First-principles data

In2Ga2Te3S3 (Cm); BEEF-vdW; volume of the conventional unit cell 593.6 Å³; number of formula units Z 2
Ca2SnTe3 (P-3m1, No. 164); r²SCAN; unit-cell volume 196.6 Å³; number of formula units Z 1
ZrTi2NbB8 (Cmmm, No. 65); PET-OMat-S (machine-learned potential); unit cell volume 221.0 Å³; number of formula units Z 2
CoPt2Si6 (I4/mmm, No. 139); GGA-PBE; volume of the conventional unit cell 271.7 Å³; number of formula units Z 2
Na2Ga2S3Se (Pm, No. 6); GGA-PBE; cell volume 182.0 Å³; number of formula units Z 1; volume per atom 22.75 Å³
Pb5S2I6 (C2/m, No. 12); r2SCAN0; unit-cell volume (26 atoms) 966.7 Å³
TiZrO4 (P-4m2, No. 115); SevenNet-l3i5 (machine-learned potential); conventional cell volume (6 atoms) 65.60 Å³
Pt3Sb2 (Ibam); r²SCAN; unit cell volume 386.2 Å³; number of formula units Z 4
Cu4W5O17 (P-1, No. 2); HSE; unit-cell volume (Z = 2) 658.3 Å³
Mn3SnP4O16 (Pm); PBE+U; unit cell volume 304.1 Å³; number of atoms in the cell 24
Ga2Al3P2As3 (Cm, No. 8); PET-OMat-S (machine-learned potential); unit cell volume 449.3 Å³; number of formula units Z 2
La2Pd2Tl (P4/mbm); r²SCAN; unit-cell volume (Z = 2) 250.7 Å³